{"formula": "Ba2PdGa2 intermetallic", "case": "(001)-oriented film, about 11 Å thick, orientation given in the ordered crystal's axes, with indium in place of the outermost gallium", "xc": "MVS", "N(E) within ~0.2 eV of EF [states/eV per atom]": 0.857}
{"formula": "tetragonal CsAgO(101)/orthorhombic SrCaGe(101) interface", "xc": "r2SCAN+rVV10", "work of separation [J/m²]": 0.649, "d_min (film–substrate) [Å]": 2.32, "interface dipole Δ [eV]": -2.02}